Calculated properties

LaSc2Mg in P4mm was studied in r2SCAN, where its relative change in magnetic moment per unit volumetric strain, (dM/M)/(dV/V) equals 0.20 and its bulk modulus (K) equals 42.6 GPa.
Within r2SCAN, Mg2MnIn3S8 in C2/m is found to have a relative change in magnetic moment per unit volumetric strain, (dM/M)/(dV/V) of 0.34 and a bulk modulus (K) of 70.9 GPa.
Fe2SnP in Pmmn was studied in r2SCAN, where its relative change in magnetic moment per unit volumetric strain, (dM/M)/(dV/V) equals 2.04 and its bulk modulus (K) equals 91.1 GPa.
Sc2Al in P63/mmc was studied in r2SCAN, where its relative change in magnetic moment per unit volumetric strain, (dM/M)/(dV/V) equals 0.77 and its bulk modulus (K) equals 73.2 GPa.
La4Ga in P-421c was studied in r2SCAN, where its relative change in magnetic moment per unit volumetric strain, (dM/M)/(dV/V) equals 3.60 and its bulk modulus (K) equals 27.4 GPa.
Within r2SCAN, Ti2Co2Ir2ZnIn in P-4m2 is found to have a relative change in magnetic moment per unit volumetric strain, (dM/M)/(dV/V) of 1.57 and a bulk modulus (K) of 191 GPa.
Sc12ZnIn3 in P4/mmm was studied in r2SCAN, where its relative change in magnetic moment per unit volumetric strain, (dM/M)/(dV/V) equals 0.32 and its bulk modulus (K) equals 64.0 GPa.
Within r2SCAN, VPd9Sn2 in P4/mmm is found to have a relative change in magnetic moment per unit volumetric strain, (dM/M)/(dV/V) of 1.47 and a bulk modulus (K) of 171 GPa.